DFT results

MoTi (space group Cmmm) by EAM (force field) (remark: doubtful: it relaxed to a cell whose proportions differ from the given one's by over 8%) → volume of the unit cell (4 atoms) 66.07 Å³
O9PbSr3Zr2 (space group P-3m1) by SCAN → conventional cell volume (Z = 1) 218.3 Å³
InTe (space group C2/m) by PBE+D3(BJ) → conventional cell volume 244.2 Å³, number of atoms in the cell 8
MoTa5 (space group Cmmm) by PBEsol → unit cell volume (Z = 2) 206.7 Å³, volume per atom 17.22 Å³